We ran r²SCAN on Ir3Ge4 (C2/m) and found that its energy above the ground-state hull is 53 meV/atom, its atomization energy per atom is 5.56 eV per atom, its D(EF) is 0.43 per eV per atom, its bare Sommerfeld coefficient is 7.14 mJ/(mol K²), its density ρ is 11.72 g cm⁻³ and its heat of formation with spin-orbit effects included is -0.271 eV per atom.